Simulation summary

Formula & Space group & Method & Result \\
\hline
Au3In2Sn2 & C2/m & r2SCAN & unit cell volume 331.8 Å³; number of atoms in the cell 14 \\
aluminum (Al) & #166 & r2SCAN & unit cell volume (hexagonal axes) 840.3 Å³; number of atoms in the cell 36 \\
KSnF3 & P212121 & r2SCAN+rVV10 & conventional cell volume 368.2 Å³; number of atoms in the cell 20 \\
LaAlY2O6 & #156 & PBE & volume of the unit cell 133.3 Å³; number of formula units Z 1 \\
CrSnO4 & #198 & r2SCAN+rVV10 & unit cell volume 333.2 Å³; number of atoms in the cell 24 \\
ordered Mg0.2Hg0.8Se0.4Te0.6 & #119 & PBEsol & volume of the conventional unit cell (20 atoms) 639.3 Å³; volume per atom 31.97 Å³ \\
MnBi2AlO6 & R3 & MACE-MPA-0 (machine-learned potential) & volume of the unit cell (hexagonal axes, Z = 3) 370.6 Å³ \\
V2CTe & P63/mmc & LDA & volume of the unit cell (Z = 2) 105.4 Å³ \\